DFT results

## CaHgSn (space group Pnma, #62)
r2SCAN+rVV10 results
magnetic moment per formula unit: 0.00 μB

## Ti5Mo5Ge2B4 (space group Cm, #8)
DFT-r2SCAN results
magnetic moment: 0.00 μB per formula unit

## Mn2Pd4As (space group I4/mmm, #139)
DFT-r2SCAN results
magnetic moment: 0.00 μB/formula unit

## Ni3AlAg2Cu9 (space group Cm, #8)
DFT-PBEsol results
net magnetic moment: 0.11 μB/formula unit

## LiYSn (space group Pnma)
DFT-r2SCAN results
net moment m per formula unit: 0.00 μB

## ErZn12 (space group I4/mmm, #139)
OFR2 results
remark: 4f moments left out
magnetic moment: 0.00 μB/formula unit

## TiReO4 (space group I41md, #109)
DFT-r2SCAN results
magnetic moment per formula unit: 0.00 μB

## ZnGeBr2F2 (space group C2)
r2SCAN+rVV10 results
total spin moment: 0.00 μB per formula unit

## Ge2Te3 (space group R-3m, #166)
optB86b-vdW results
net moment per formula unit: 0.00 μB

## NiCu (space group Pm-3m, #221)
optB88-vdW results
net moment m per formula unit: 0.16 μB

## HfCr4In3 (space group P4/mmm)
DFT-HSE06 results
remark: doubtful: it relaxed to a cell whose proportions differ from the given one's by over 8%; another spin order may be lower
magnetic moment: 15.39 μB per formula unit

## Cr2PBr2I (space group Pmm2, #25)
r2SCAN+rVV10 results
remark: another spin order may be lower
magnetic moment per formula unit: 6.0 μB

## Th2UPt7 (space group I4/mmm, #139)
DFT-r2SCAN results
total spin moment: 0.00 μB per formula unit

## SnNb3O6 (space group P63/mcm, #193)
DFT-r2SCAN results
magnetic moment: 0.00 μB per formula unit

## Am2AtBr3 (space group P63mc, #186)
r2SCAN+rVV10 results
magnetic moment: 14.00 μB per formula unit

## WReS2Se2 (space group P-6m2, #187)
PBE+D3(BJ) results
total magnetization: 0.37 μB per formula unit

## Mg5Cu2O7 (space group C2/m)
DFT-r2SCAN results
remark: another spin order may be lower
magnetic moment per formula unit: 2.00 μB

## Ni3Pd2Pt (space group P-1, #2)
DFT-r2SCAN results
magnetic moment per formula unit: 3.57 μB

## CaMn2B2C (space group I4/mmm, #139)
DFT-r2SCAN results
total magnetization: 0.00 μB per formula unit

## Sc2NH2 (space group P-3m1, #164)
DFT-r2SCAN results
net moment per formula unit: 0.00 μB

## Hf2CoNi6 (space group C2/m, #12)
DFT-HSE06 results
magnetic moment: 4.01 μB/formula unit

## Tl3AsO4 (space group P-3)
r2SCAN+rVV10 results
total spin moment: 0.00 μB/formula unit

## Ru4IrCo (space group P3m1, #156)
PBEsol+SOC results
remark: another spin order may be lower
magnetic moment per formula unit: 1.22 μB

## Gd4O4SeS (space group C2/m, #12)
DFT-r2SCAN results
remark: another spin order may be lower
magnetic moment: 28.0 μB/formula unit

## BiInF6 (space group R-3, #148)
r2SCAN+rVV10 results
total spin moment: 0.00 μB per formula unit

## Ba2Mo3O10 (space group C2/m, #12)
r2SCAN+rVV10 results
magnetic moment per formula unit: 0.00 μB

## Hf5CuSn3 (space group P63/mcm, #193)
DFT-r2SCAN results
magnetic moment per formula unit: 0.00 μB

## HfNi4Zn (space group F-43m, #216)
DFT-r2SCAN results
net moment per formula unit: 0.00 μB

## V2CN (space group P-3m1, #164)
DFT-PBEsol results
magnetic moment: 0.44 μB/formula unit

## MnSi (space group P63/mmc, #194)
DFT-PBEsol results
remark: another spin order may be lower
net magnetic moment: 2.37 μB/formula unit

## MnGeN2 (space group R-3m)
DFT-PBEsol results
remark: not the ground state
net moment per formula unit: 0.00 μB

## Re2H (space group P-3m1, #164)
DFT-PBE results
magnetic moment: 0.00 μB per formula unit